formula; space group; system; theory; remark; result
SnCa₂; Pnma; Li incorporated on the Ca sublattice (LiCa), site 4c at 0.16 0.25 0.57; r2SCAN with HSE06 band edges; -; "acceptor ionization energy (0/-1) 0.01 eV; acceptor level (0/-1) below Ec 0.38 eV"
Sb₂Te₂S; R3̄m; N incorporated on the Te sublattice (NTe); r2SCAN+rVV10 with HSE06 band edges; -; "acceptor ionization energy (0/-1) 0.00 eV; acceptor level (0/-1) below Ec 0.46 eV"
HfO₂; Pca2₁; Ti-Sc pair (TiHf–ScHf); PBE0; "some electrons of Sc_Hf–Ti_Hf(-6) may be the host's own; Sc_Hf–Ti_Hf(-6) may not be converged"; transition level (-3/-6) above Ev 6.42 eV
Ca5Si2O8(CO3); P21/c; interstitial Si; r2SCAN with HSE06 band edges; further charges may be stable; "transition level (+4/+2) above Ev 2.09 eV; transition level (+4/+2) below Ec 4.31 eV; transition level (+2/0) above Ev 3.67 eV; transition level (+2/0) below Ec 2.73 eV"
SrS3; P-421m; N on S's site, site 4e at 0.18 0.68 0.47; DFT-HSE06; -; "donor level (+1/0) above Ev 0.63 eV; donor ionization energy (+1/0) 1.95 eV; acceptor ionization energy (0/-1) 1.68 eV; acceptor level (0/-1) below Ec 0.91 eV"
calcite-type ScBO₃; R3̄c; missing B atom (VB); DFT-HSE06; further charges may be stable; "double donor level (+2/+1) above Ev 1.36 eV; double donor level (+2/+1) below Ec 4.93 eV; transition level (+1/-3) above Ev 2.68 eV; transition level (+1/-3) below Ec 3.62 eV"
CuYBaTe₂Se; Cmcm; N incorporated on the Se sublattice (NSe); DD-RSH-CAM; -; "acceptor ionization energy (0/-1) 0.03 eV; acceptor level (0/-1) below Ec 1.47 eV"
InZnAsTe; R3m; missing Zn atom (VZn); DFT-HSE06; further charges may be stable; "transition level (+2/-2) above Ev 0.14 eV; transition level (+2/-2) below Ec 0.87 eV"
4H-SiC; -; complex of a missing Si atom and vanadium incorporated on the Si sublattice; DFT-r2SCAN; "V_Si–v_Si(+1) can rearrange into a lower defect; V_Si–v_Si(0) can rearrange into a lower defect; V_Si–v_Si can rearrange into a lower defect"; donor level (+1/0) above Ev -0.17 eV
LaMg2NbN4; Pmn21; Zr on La's site; r2SCAN with HSE06 band edges; further charges may be stable; donor level (+1/0) above Ev 2.91 eV
GaInZnO₄; R3m; vanadium incorporated on the Ga sublattice; r2SCAN with HSE06 band edges; -; "double donor level (+2/+1) above Ev 1.70 eV; double donor level (+2/+1) below Ec 1.31 eV; donor level (+1/0) above Ev 2.66 eV"
Cd2SeS; P-4m2; F on S's site; r2SCAN+rVV10 with HSE06 band edges; further charges may be stable; "transition level (+1/-1) above Ev 1.73 eV; transition level (+1/-1) below Ec 0.03 eV"